| compound | space group | case | method | remark | result |
|---|---|---|---|---|---|
| AcBi₃S₆ | #11 | S-site vacancy (V_S), reduced coordinates (0.1, 0.25, 0.93), position 2e | r2SCAN+rVV10 with HSE06 band edges | further charges may be stable | emission FWHM at room temperature for electron capture in charge state +1 0.38 eV |
| alpha-iron tetraphosphide | - | P-site vacancy (V_P), reduced coordinates (0.35, 0.11, 0.15), position 4e | r2SCAN with HSE06 band edges | further charges may be stable | full width at half maximum of the emission band at room temperature for hole capture at charge -1 0.19 eV |
| SrZr(PO4)2 | P-1 | La on Sr's site | r2SCAN with HSE06 band edges | further charges may be stable | full width at half maximum of the emission band at room temperature for hole capture at charge 0 0.73 eV |
| tetragonal zirconium(IV) oxide | - | Na interstitial (Naᵢ) | DD-RSH-CAM | further charges may be stable | full width at half maximum of the emission band at room temperature for hole capture at charge 0 0.65 eV |
| GeSi2As3 | C2/m | Ge vacancy | r2SCAN+rVV10 with HSE06 band edges | further charges may be stable | full width at half maximum of the emission band at room temperature for hole capture at charge -1 0.26 eV |
| ordered InAs₀.₂₅P₀.₇₅ | #38 | P-site vacancy (V_P), Wyck. 4d, x/a = 0, y/b = 0.25, z/c = 0.62 | r2SCAN+rVV10 with HSE06 band edges | further charges may be stable | full width at half maximum of the emission band at room temperature for hole capture at charge -1 0.25 eV |
| aragonite calcium carbonate | - | substitutional Na on the Ca site (Na_Ca) | r2SCAN with HSE06 band edges | further charges may be stable | emission FWHM at room temperature for electron capture in charge state 0 0.75 eV |
| Si (elemental silicon) | - | substitutional Se impurity (Se_Si) | r2SCAN with HSE06 band edges | further charges may be stable | emission FWHM at room temperature for electron capture in charge state +2 0.17 eV |
| KNaSmTaO₅ | #129 | substitutional Ti on the Ta site (Ti_Ta) | r2SCAN with HSE06 band edges | - | emission FWHM at room temperature for electron capture in charge state 0 0.80 eV |
| NaPr(SeO₄)₂ | #2 | substitutional Zr on the Pr site (Zr_Pr) | r2SCAN with HSE06 band edges | - | full width at half maximum of the emission band at room temperature for hole capture at charge -1 0.73 eV |
| CdZnS2 | Pna21 | Ni on Zn's site | r2SCAN with HSE06 band edges | - | emission FWHM at room temperature for electron capture in charge state +1 0.31 eV |
| Dy(IO₃)₃ (dysprosium(III) iodate) | #14 | substitutional Ca on the Dy site (Ca_Dy) | r2SCAN with HSE06 band edges | - | emission FWHM at room temperature for electron capture in charge state 0 0.75 eV |
| SrSnO₃ (strontium tin oxide) | #74 | Sr-site vacancy (V_Sr) | r2SCAN with HSE06 band edges | The perfect crystal gains by a distortion that a defect or a carrier set off in another calculation, so it is probably unstable at 0 K, and these numbers are for the undistorted form | emission FWHM at room temperature for electron capture in charge state -1 0.59 eV |
| AcCl₃ (actinium(III) chloride) | #176 | substitutional Dy on the Ac site (Dy_Ac) | r2SCAN+rVV10 with HSE06 band edges | - | emission FWHM at room temperature for electron capture in charge state +1 0.72 eV |
| CaF2 | Fm-3m | F vacancy | r2SCAN with HSE06 band edges | - | full width at half maximum of the emission band at room temperature for hole capture at charge 0 0.79 eV |
| Ba3(BO3)As | P63/mmc | Fe on Ba's site, site 2b at 0 0 0.25 | r2SCAN with HSE06 band edges | - | full width at half maximum of the emission band at room temperature for hole capture at charge -1 0.54 eV |
| tetragonal strontium molybdate(VI) | - | H interstitial (Hᵢ) | r2SCAN with HSE06 band edges | - | full width at half maximum of the emission band at room temperature for hole capture at charge 0 0.69 eV |
| Cs₃LiTi₇O₁₆ | #1 | substitutional Al on the Ti site (Al_Ti), 1a site at (0.2, 0.1, 0.62) | r2SCAN with HSE06 band edges | - | emission FWHM at room temperature for electron capture in charge state 0 0.74 eV |
| YAG (Y3Al5O12) | Ia-3d | Cr on Al's site, site 16a at 0 0 0 | r2SCAN with HSE06 band edges | - | emission FWHM at room temperature for electron capture in charge state +1 0.71 eV |
| BaCu₆Ge₂S₈ | #57 | substitutional vanadium on the Cu site, reduced coordinates (0.05, 0.0, 0.63), position 8e | r2SCAN with HSE06 band edges | further charges may be stable | emission FWHM at room temperature for electron capture in charge state +2 0.27 eV |
| Ge4Se9 | Pca21 | F on Se's site, site 4a at 0.15 0.34 0.48 | HSE06 | - | full width at half maximum of the emission band at room temperature for hole capture at charge -1 0.40 eV |
| In2Se2S | I41md | N on Se's site | r2SCAN+rVV10 with HSE06 band edges | - | full width at half maximum of the emission band at room temperature for hole capture at charge -1 0.42 eV |
| SrAu2O4 | I41/a | Cl on O's site | r2SCAN with HSE06 band edges | - | full width at half maximum of the emission band at room temperature for hole capture at charge 0 0.34 eV |
| BaCuSF (barium copper sulfide fluoride) | #129 | F-site vacancy (V_F) | r2SCAN with HSE06 band edges | - | full width at half maximum of the emission band at room temperature for hole capture at charge 0 0.44 eV |